According to r2SCAN+rVV10, Cs2Ge2O3 (I2_13) has a unit-cell volume (Z = 4) of 620.5 Å³.
At the PET-OMAD-S (machine-learned potential) level, ZrTi3Si8 (Pmm2) shows a volume of the conventional unit cell of 174.1 Å³, a number of atoms in the cell of 12 and a volume per atom of 14.51 Å³.
According to r²SCAN, Sr2Mg2Au2Si3Ge (C2) has a cell volume V of 415.3 Å³ and a number of formula units Z of 2.
According to mBEEF, Ni2CuIn (Pmmn) has a volume of the unit cell (8 atoms) of 102.9 Å³.